Compound  Symmetry  Functional  Remark  Result  experimental value
IrRuCaC2  I-4m2, #119  r2SCAN meta-GGA  -  n(Ru 4d) per atom summed over filled states 6.9; band center ε_4d − EF of occupied Ru states -3.37 eV; n(Ir 5d) per atom summed over filled states 7.4; band center ε_5d − EF of occupied Ir states -4.16 eV; n(C 2p) per atom summed over filled states 3.3; band center ε_2p − EF of occupied C states -5.02 eV  -
PaCrS4  C2/c, #15  r2SCAN meta-GGA  -  energy above the ground-state hull 48 meV/atom; cohesive energy Ec 5.03 eV/atom; mass per unit volume 4.92 g/cm^3; formation energy E_f calculated with spin–orbit coupling (SOC) -1.427 eV/atom  -
scheelite LuNbO4  I41/a  HSE06 hybrid DFT  -  electronic part of the relative permittivity (εel) 4.28; index of refraction 2.07; double refraction 0.065; sub-bandgap reflectance 0.121; electronic polarizability 8.89 Å³ per formula unit  -
IrRhOs2SrB4(001) slab  P2, #3  r2SCAN meta-GGA  -  work function 3.27 eV  -
IrCo4Fe  P4/mmm, #123  r2SCAN meta-GGA  -  asymmetry parameter of the electric field gradient at Fe 0.00  -
FeGa2GeO6  C2/c  r2SCAN+U  -  energy above the ground-state hull 30 meV/atom; mass per unit volume 5.66 g/cm^3  -
orthorhombic Bi2SiO5  Cmc21, #36  HSE06 hybrid DFT  -  calculated smallest valence-to-conduction band separation at the same k-point 4.02 eV  -
Al3Au2Sr  C2/m, #12  r2SCAN meta-GGA  -  resistivity–mean free path product along the worst axis 26.4 ×10⁻¹⁶ Ω m²  -
AlLaCaSiN4  P21, #4  r2SCAN+U, at the ground state's structure  -  predicted Ce³⁺ 5d level position below the host CBM 0.49 eV  -
AuGeP  C2, #5  r2SCAN meta-GGA  -  largest thickness-shear coupling k² 0.4 %; thin-film piezo coefficient e31f (max.) 0.30 C m⁻²; (e31,f²/ε)_max 0.4 GPa  -
N  R-3c, #167  r2SCAN+rVV10 shifted to the HSE06 gap  -  ordinary index no at 589 nm (E ⊥ c) 1.34; c-axis refractive index at 589 nm 1.40  N2 (solid): refractive index 1.22 (4 K)
AlTiCu2  Fm-3m, #225  r2SCAN meta-GGA  -  incompressibility 150 GPa  -
Ni2Nd2Cl  P63/mmc, #194  r2SCAN meta-GGA  -  volume 22.3 Å³/atom  -
I4/mcm CuAl2(110) on P-3m1 SrZn2As2(0001)  -  r2SCAN+rVV10 with HSE06 band edges  this method failed a lab check: a barrier's change between two metals on one substrate  Schottky barrier Φn 0.76 eV; Schottky barrier Φp 0.33 eV  -
MgSrCs2Sb2  Ibam, #72  r2SCAN+rVV10  -  magnitude of e²qQ/h at the Sr site 41.6 MHz; highest pure quadrupole resonance frequency of strontium 6.80 MHz; Vzz at the Mg nucleus 0.39 ×10²¹ V/m²; asymmetry parameter of the electric field gradient at Mg 0.64; magnitude of e²qQ/h at the Mg site 1.87 MHz; highest pure quadrupole resonance frequency of magnesium 0.524 MHz  -
V4SiC2S  P-6m2, #187  r2SCAN meta-GGA  -  Vzz at the Si nucleus -6.14 ×10²¹ V/m²; asymmetry parameter of the electric field gradient at Si 0.00; Vzz at the C nucleus 0.32 ×10²¹ V/m²; asymmetry parameter of the electric field gradient at C 0.00; Vzz at the S nucleus 2.23 ×10²¹ V/m²; asymmetry parameter of the electric field gradient at S 0.00  -